Calculated properties

LaAlO (101) (P4/nmm, No. 129); r2SCAN meta-GGA; WF: 2.3 eV
CsLaTeBr₂ (Cmcm, No. 63); r2SCAN+rVV10; energy separation between the two highest valence bands: 0.00 eV